Simulation summary

* Na2Mn2TaSe6 in C2/m: r2SCAN meta-GGA ΔE$_{hull}$ 24 meV/atom, cohesive energy 3.88 eV atom⁻¹, DOS at the Fermi level 0.14 per eV per atom, Sommerfeld parameter γ from the bare DOS at E$_{F}$ 3.7 mJ/(mol K²), crystallographic density D$_{x}$ 5.20 g cm⁻³, energy of formation including the spin-orbit interaction -0.990 eV atom⁻¹
* Ti$_{3}$In in I4/mmm: r2SCAN meta-GGA ΔE$_{hull}$ 0.0 meV/atom, cohesive energy 4.31 eV atom⁻¹, DOS at the Fermi level 0.62 per eV per atom, Sommerfeld parameter γ from the bare DOS at E$_{F}$ 5.84 mJ/(mol K²), crystallographic density D$_{x}$ 5.88 g cm⁻³
* AgCu$_{3}$F$_{6}$ in C2/m: r2SCAN meta-GGA S$_{vib}$ at 50 K 38 J/(mol K), S$_{vib}$ at 100 K 107 J/(mol K), S$_{vib}$ at 200 K 225 J/(mol K), S$_{vib}$ at 298 K 310 J/(mol K), S$_{vib}$ at 600 K 475 J/(mol K), S$_{vib}$ at 1000 K 600 J/(mol K)
* Hf$_{2}$AuAl in Amm2: r2SCAN meta-GGA ΔE$_{hull}$ 53 meV/atom, cohesive energy 5.41 eV atom⁻¹, DOS at the Fermi level 0.79 per eV per atom, Sommerfeld parameter γ from the bare DOS at E$_{F}$ 7.48 mJ/(mol K²), crystallographic density D$_{x}$ 12.52 g cm⁻³, energy of formation including the spin-orbit interaction -0.507 eV atom⁻¹